DFT results

When Zr3Cu4Zn4 in C2/m is calculated with DFT-r2SCAN, the conventional cell volume (22 atoms) is 341.9 Å³.
We ran DFT-PBEsol on MnZn4Zr in F-43m and found that its conventional cell volume (24 atoms) is 341.9 Å³.
We ran DFT-r2SCAN on MnP-type nickel germanide and found that its conventional cell volume (8 atoms) is 106.3 Å³.
We ran DFT-r2SCAN on PrRh4Hg2B2 in P6/mmm and found that its conventional cell volume (27 atoms) is 440.9 Å³.
We ran DFT-PBE on Mg2O6SiSn in R3 and found that its conventional cell volume (hexagonal axes, 30 atoms) is 309.4 Å³ and its volume per atom is 10.31 Å³.
We ran DFT-r2SCAN on GeMg3O5 in P21/m and found that its conventional cell volume (Z = 8) is 742.3 Å³.
We ran PET-OMat-S (machine-learned potential) on Co4Pt in Immm and found that its conventional cell volume is 119.6 Å³, its number of formula units Z is 2 and its volume per atom is 11.96 Å³.
When AuO4Ta in P21/c is calculated with DFT-r2SCAN, the conventional cell volume is 147.5 Å³ and the number of formula units Z is 2.